First-principles data

compound, symmetry, theory, remark, result
monoclinic KTcPO5, No. 5, HSE06, -, unit cell volume (Z = 4) 421.8 Å³; volume per atom 13.18 Å³
hexagonal Ti3CuN, No. 194, MS2, -, conventional cell volume 132.5 Å³; number of formula units Z 2
tetragonal TiO2, No. 137, PW91, -, cell volume V 61.00 Å³; number of formula units Z 2; volume per atom 10.17 Å³
orthorhombic Re3TcC2, No. 26, r²SCAN, -, volume of the conventional unit cell 137.4 Å³; number of formula units Z 2
trigonal Sb2TeSe, No. 156, PBE+D3(BJ), -, cell volume V 346.9 Å³; number of atoms in the cell 12; volume per atom 28.91 Å³
trigonal LiSrCdAsS, No. 164, r2SCAN+rVV10, -, unit cell volume (Z = 2) 231.2 Å³
hexagonal CdSiN2, No. 187, PBEsol, -, conventional cell volume (Z = 1) 50.77 Å³
triclinic RbSe3, No. 2, PBEsol, doubtful: it relaxed to a cell whose proportions differ from the given one's by over 8%, volume of the conventional unit cell 497.8 Å³; number of formula units Z 4; volume per atom 31.11 Å³
InCu, Pmma, SevenNet-l3i5 (machine-learned potential), -, unit cell volume 71.33 Å³; number of formula units Z 2
cubic Na6CdI8, No. 225, r2SCAN+rVV10, -, volume of the unit cell (Z = 4) 2051 Å³
monoclinic Ge2OsS2, No. 14, r²SCAN, -, volume of the unit cell (10 atoms) 172.4 Å³
B2 NiAl, No. 221, r²SCAN, -, volume of the conventional unit cell (Z = 1) 23.40 Å³
orthorhombic MgHgTe2, No. 39, LDA, -, conventional cell volume (32 atoms) 1064 Å³
orthorhombic Pb2Ge5Se5Te2, No. 44, r²SCAN, -, unit cell volume 753.2 Å³; number of atoms in the cell 28
monoclinic ZrO2, No. 14, r2SCAN+U, -, unit-cell volume 141.6 Å³; number of formula units Z 4; volume per atom 11.80 Å³
CaRhSn, P4/nmm, MACE-MPA-0 (machine-learned potential), -, unit cell volume 143.6 Å³; number of atoms in the cell 6